Calculated properties

Bi3SbO2Se4 (Cm) by r2SCAN => volume per atom 25.1 Å3/atom
YAsP4(10-1) (P21/m, monoclinic), top layer As (out of YAs), then Y (out of YAs) and 2 P by r2SCAN => calculated E_gap at the surface 0.24 eV
SrBa2S3 (Immm, orthorhombic) by SOGGA11 => enthalpy of formation -1.91 eV per atom
Co2FeGe2 (Pmma, orthorhombic) by r2SCAN => electronic density of states at the Fermi level N(EF) 0.71 per eV per atom
SiTe2 (Ibam, orthorhombic) by r2SCAN+rVV10 => elastic stiffness constant C11 17.5 GPa, elastic stiffness constant C12 9.9 GPa, elastic stiffness constant C13 -1.2 GPa, elastic stiffness constant C22 16.4 GPa, elastic stiffness constant C23 5.5 GPa, elastic stiffness constant C33 71.7 GPa
AlCaH5 (P21/c, monoclinic), hole transport by r2SCAN+SOC => S (600 K, doping 1e+18 cm⁻³) 583 uV/K, S (600 K, doping 1e+19 cm⁻³) 386 uV/K, S (600 K, doping 1e+20 cm⁻³) 203 uV/K, S (600 K, doping 1e+21 cm⁻³) 88 uV/K
MgSO4 (Pnma), interstitial H, in the growth that favours it most by r2SCAN with HSE06 band edges => defect formation energy with EF halfway between the VBM and CBM 1.91 eV
Ni4SrO8 (R-3m, rhombohedral) by HSE06 => volume per atom 12.7 Å3/atom